Calculated properties

With r²SCAN+U, we obtain for CuCoO3 [R-3, rhombohedral] (at 300 K) a cubic-to-harmonic force ratio in percent at classical thermal displacements of 13, a percentage of the inverse lifetime of heat-carrying phonons due to four-phonon collisions of 2 and a percentage of lattice thermal conductivity from wave-like tunnelling of 0.00.

With r²SCAN+rVV10, we obtain for Mg5TeSe4 [I-4m2, tetragonal] (at 300 K) a cubic-to-harmonic force ratio in percent at classical thermal displacements of 22, a percentage of the inverse lifetime of heat-carrying phonons due to four-phonon collisions of 17 and a percentage of lattice thermal conductivity from wave-like tunnelling of 1.

With DFT (r2SCAN), we obtain for MgIn2GeN4 [I-42m, tetragonal] (at 600 K) a cubic-to-harmonic force ratio in percent at classical thermal displacements of 22, a percentage of the inverse lifetime of heat-carrying phonons due to four-phonon collisions of 9 and a percentage of lattice thermal conductivity from wave-like tunnelling of 1.

Calculations on Cu2InAlSe4 [I-4] (at 300 K) with DFT (r2SCAN) yield a cubic-to-harmonic force ratio in percent at classical thermal displacements of 21, a percentage of the inverse lifetime of heat-carrying phonons due to four-phonon collisions of 17 and a percentage of lattice thermal conductivity from wave-like tunnelling of 2.

Calculations on Sr4N2S [Cmcm] (at 300 K) with DFT (r2SCAN) yield a cubic-to-harmonic force ratio in percent at classical thermal displacements of 18, a percentage of the inverse lifetime of heat-carrying phonons due to four-phonon collisions of 14 and a percentage of lattice thermal conductivity from wave-like tunnelling of 15.

With DFT (r2SCAN), we obtain for SrCaSn2O6 [Pmn2_1, orthorhombic] (at 300 K) a cubic-to-harmonic force ratio in percent at classical thermal displacements of 15, a percentage of the inverse lifetime of heat-carrying phonons due to four-phonon collisions of 11 and a percentage of lattice thermal conductivity from wave-like tunnelling of 11.

With r²SCAN+rVV10, we obtain for AlSiS3 [P-31m, trigonal] (at 300 K) a cubic-to-harmonic force ratio in percent at classical thermal displacements of 14, a percentage of the inverse lifetime of heat-carrying phonons due to four-phonon collisions of 4 and a percentage of lattice thermal conductivity from wave-like tunnelling of 3.